L12 YPd3 by BLYP => magnetic moment 0.00 μB/atom